{"compound": "Zn0.625Mg0.375GeO3", "space_group": "R-3", "system": "random alloy", "method": "r2SCAN", "⟨d_NN(Zn–O)⟩ [angstrom]": 2.14, "⟨d_NN(Mg–O)⟩ [angstrom]": 2.11}
{"compound": "Y₀.₂₄₆Ho₀.₇₅₄N", "space_group": "Fm3̄m", "system": "randomly mixed alloy", "method": "r2SCAN", "⟨d_NN(Y–N)⟩ [angstrom]": 2.44, "⟨d_NN(Ho–N)⟩ [angstrom]": 2.43}